| formula | symmetry | system | theory | result |
|---|---|---|---|---|
| NaCuZnF6 | P-31c | - | DFT-r2SCAN | in-plane electron effective mass m*ab 27 m_e |
| ordered Ga₁.₇₅Al₀.₂₅O₃ | P1̄, #2 | point defect Si_Ga, 2i Wyckoff site with reduced coordinates (0.09, 0.09, 0.7) | r²SCAN with HSE06 band edges | (+/0) CTL above the VBM 4.34 eV; (+/0) CTL below the CBM 0.03 eV |
| scandium aluminum antimonide Sc₂AlSb | Cmcm, #63 | lattice fixed to that of Sc₂SnSb | DFT-r2SCAN | B0 56 GPa |
| AgCrZrS4 | Imma | - | DFT-r2SCAN | slope of Eg versus pressure -28.5 meV/GPa; computed bandgap volume deformation potential αV 2.24 eV; computed V(∂Eg^dir/∂V) 2.24 eV; d ln M/d ln V 0.42; B 78.7 GPa |
| rubidium potassium sodium bromide RbK₂NaBr₄ | P2/m, #10 | +1.5% (001) biaxial strain | MACE-MPA-0 (machine-learned potential) | energy difference ΔE with respect to the unstrained lattice 1.060 meV per atom; mean in-plane stress (negative in compression) 0.296 GPa |
| sodium manganese chromium oxide Na₃MnCr₃O₈ | R3̄m, #166 | - | DFT-HSE06 | computed band-gap energy 3.16 eV |
| Sc2V4Co3C3 | C2/c | - | DFT-r2SCAN | E_f -0.46 eV/atom |
| CaZn₃Al₂ intermetallic | P6/mmm, #191 | - | DFT-r2SCAN | volume-normalised absorption cross-section of a small spherical particle in water over 400–700 nm 10 μm²/μm³; volume-normalised absorption cross-section of a small spherical particle in water over 700–1350 nm 3.3 μm²/μm³ |
| Mg2Si2AsP3 | C2 | Mg vacancy | r²SCAN with HSE06 band edges | number of unpaired electrons per defect of charge -1 1; number of unpaired electrons per defect of charge -2 0.00 |
| Ca₂Ga₃ intermetallic | Immm, #71 | lattice fixed to that of Ca₂Al₃ | DFT-PBEsol | electronic density of states near the Fermi level (within about 0.2 eV) 0.596 states/eV per atom; orientationally averaged unscreened plasma frequency 5.426 eV; ρ × λ (directional average) 12.85 10⁻¹⁶ Ω m² |
| cobalt zinc antimonide CoZnSb | Pnma, #62 | - | DFT-r2SCAN | magnetization M 0.00 μB/atom |
| barium palladium rhodium oxide BaPd₃Rh₄O₁₂ | Im3̄, #204 | - | DFT-HSE06 | computed band gap in one spin channel 1.99 eV |